CaTiO3 (R3c), ion: O, by: vacancy, directions: 3 by HSE06 (on a learned potential's structures, which DFT didn't relax again where its forces were small, with any size correction from that potential's own relaxations, and in HSE06's lattice) (remark: here with no correction for the supercell's size) => migration barrier for O by vacancies in all three directions, by HSE06 0.38 eV